Crystal  Symmetry  Method  Net magnetic moment per formula unit [μB]
monoclinic SnCdLiNaS4  Pc  r²SCAN+rVV10  0.00